Calculated properties

We ran r²SCAN on NaBaTbWO6 (F-43m, No. 216) and found that its electron effective mass is 0.67 m_e.

When In4AlAs2Bi3 (Imm2, No. 44) is calculated with r²SCAN (remark: without LO-TO splitting), the maximum zone-center phonon frequency (no LO-TO splitting) is 300 cm^-1.

We ran r2SCAN+rVV10 with HSE06 band edges on substitutional Fe on the Mg site in Mg2HgZnSe4 (I-42m, No. 121) and found that its full width at half maximum of the emission band at 300 K for electron capture at charge +1 is 0.28 eV.

We ran r²SCAN on PtRhO4 (P2/m) and found that its wavelength of the reflectance dip is 620 nm and its R_min at the reflectivity dip is 26 %.

We ran HSE06 on Rb2SF6 (Fm-3m) and found that its calculated band gap is 5.10 eV.

When the (001) facet of MgRu4Si3 (P4/mmm, No. 123) is calculated with r²SCAN, the work function is 3.59 eV.

When conduction-band electrons in antimony triselenide (Sb2Se3) (C2/m, No. 12) is calculated with r2SCAN + spin-orbit coupling (remark: The undoped crystal's own electrons and holes change the coefficient by 10 μV/K or more up to 10¹⁸ per cm³ at 600 K and up to 10¹⁹ at 900 K, and the second set's often at heavier doping and lower temperature too. Those values hang on the gap, and on giving electrons and holes the same relaxation time. r2SCAN usually makes a gap too narrow. HSE06 gives these bands a gap of 0.75 eV), the S at carrier concentration 1e+18 cm⁻³ and T = 300 K is -398 μV/K, the S at carrier concentration 1e+19 cm⁻³ and T = 300 K is -226 μV/K, the S at carrier concentration 1e+20 cm⁻³ and T = 300 K is -119 μV/K and the S at carrier concentration 1e+21 cm⁻³ and T = 300 K is -21 μV/K.

We ran r2SCAN+rVV10 on SbPS4 (C2221) and found that its formation energy is -0.23 eV per atom.

We ran HSE06 on ordered Hg0.5Cd0.5Te (R3m, No. 160) and found that its calculated band gap is 0.59 eV.

When Cs2Rb3NpS6 (C2/m, No. 12) is calculated with r2SCAN+rVV10, the V_zz at the Cs nucleus is 10.3 ×10²¹ V/m², the cesium electric field gradient (EFG) asymmetry parameter is 0.18, the modulus of the cesium nuclear quadrupole coupling e²Qq/h is 0.856 MHz and the position of the highest-frequency peak in the cesium NQR spectrum is 0.183 MHz.

We ran r²SCAN on YHg (Pm-3m) and found that its r2SCAN square-wire resistivity ρ (w = 8 nm, T = 300 K) is 43.0 μΩ cm.

We ran r²SCAN on a dilute Cu impurity in tungsten semicarbide (W2C) (Pbcn, No. 60) (remark: it replaces W) and found that its enthalpy of solution at saturation is 1.35 eV and its volume difference relative to the pure host is -1.4 Å³ per solute atom.

When Zr2B3 (Cmcm, No. 63) (uniaxial strain ∥ [001]: +2%) is calculated with r2SCAN+SOC, the density of states within about 0.2 eV of the Fermi energy is 0.355 states/eV per atom.

We ran r²SCAN on the (100) facet of Pb4CdS3Se2 (I4mm, No. 107) (slab thickness = 6.3 Å) and found that its γ_surf is 0.54 J/m².

When LiBeB14 (Imma, No. 74) is calculated with r²SCAN, the average QTAIM atomic volume of Li is 3.5 Å3, the average QTAIM atomic volume of Be is 1.7 Å3 and the average QTAIM atomic volume of B is 8.1 Å3.

When amorphous Ti83Pb17 oxide is calculated with r2SCAN+rVV10 (remark: a learned potential made the glass; this method failed its lab check; its conductivities tend to be low), the Allen–Feldman κ at 600 K is 1.14 W m-1 K-1.

When LaAsS (Pnma, No. 62) is calculated with r2SCAN + spin-orbit coupling (remark: The undoped crystal's own electrons and holes change the coefficient by 10 μV/K or more up to 10¹⁸ per cm³ at 300 K, up to 10¹⁹ at 600 K and up to 10²⁰ at 900 K, and the second set's often at heavier doping and lower temperature too. Those values, of which some even have their sign reversed, hang on the gap, and on giving electrons and holes the same relaxation time. r2SCAN usually makes a gap too narrow. HSE06 gives these bands a gap of 0.10 eV), the undoped a-axis Seebeck coefficient at 300 K is 92 μV/K, the undoped a-axis Seebeck coefficient at 600 K is 70 μV/K, the intrinsic Seebeck coefficient along the b axis at 300 K is -43 μV/K, the intrinsic Seebeck coefficient along the b axis at 600 K is -58 μV/K and the intrinsic Seebeck coefficient along the b axis at 900 K is -71 μV/K.

We ran r2SCAN+rVV10 on CdIn2GeP4 (Pmn21, No. 31) and found that its mass density is 4.69 g/cc, its decomposition energy ΔE_d (compound minus competing phases) is 7 meV per atom and its cohesive energy (E_coh) is 3.36 eV per atom.

When amorphous Zr58Hf42 oxide is calculated with r2SCAN+rVV10 (remark: a learned potential made the glass), the ε_∞ is 4.66 and the static dielectric constant ε_0 is 24.8.

We ran r²SCAN on Hf5BN4 (I4/m, No. 87) (at 3 GPa) and found that its atomic volume is 11.9 Å3/atom.

When hafnium disulphide (HfS2) (Fd-3m, No. 227) is calculated with HSE06 + spin-orbit coupling, the undoped Seebeck coefficient α at 900 K (scattering rate ∝ DOS) is -704 μV/K.

When single-layer PbI2 contacted by NbC(100) is calculated with r2SCAN+rVV10 with HSE06 band edges (remark: this method failed a lab check: a barrier's change between two contacts, against spectra), the hole injection barrier is 3.039 eV.

We ran r2SCAN+rVV10 on WS2(0001)/CaMg2N2(0001), fit 2 and found that its W_sep is 0.507 J/m², its closest atomic contact across the interface is 2.75 Å and its interfacial dipole shift is 0.952 eV.

We ran r²SCAN on Bi2CmO4Br (P4/mmm, No. 123) and found that its electron density-of-states effective mass is 0.29 m_e, its 300 K effective density of conduction-band states N_C is 4e+18 per cm³, its energy distance to the next-lowest conduction band with the same spin orientation is 2.00 eV, its effective hole mass is 2.1 m_e, its valence-band density-of-states effective mass is 3.2 m_e and its effective density of states in the valence band at 300 K is 1.4e+20 per cm³.